Computed values

chalcopyrite MgSiP₂ was studied in PBEsol, where its lowest optical phonon at the zone centre (negative if imaginary) equals 114.7 cm⁻¹, its mean linear thermal expansion coefficient at 300 K equals 1.669 10⁻⁶/K, its mean Grüneisen parameter at 300 K equals 0.221, its heat capacity at constant pressure at 300 K equals 83.44 J/(mol K) and its entropy at 298.15 K equals 92.04 J/(mol K).